1. Ba$_2$PtS$_3$ [Immm]: r²SCAN+rVV10 5p orbital population per Ba atom (occupied states) 6.0, Ba 5p-band center vs. E$_F$ (occupied states) -12.15 eV, 5d orbital population per Pt atom (occupied states) 8.8, Pt 5d-band center vs. E$_F$ (occupied states) -2.64 eV, 3p orbital population per S atom (occupied states) 5.1, S 3p-band center vs. E$_F$ (occupied states) -2.27 eV